Bi2OS2 (space group #129) | a thermal average over PBEsol's bands (fitted to HSE06's, with spin-orbit coupling) | electron conductivity effective mass (HSE06) 0.164 m_e